DFT results

scandium zirconium titanium antimonide (ScZrTi2Sb2) (I4mm, no. 107) / DFT-r2SCAN / average Bader volume of Sc 12.5 Å3 / average Bader volume of Zr 18.0 Å3 / average Bader volume of Ti 14.7 Å3 / average Bader volume of Sb 32.6 Å3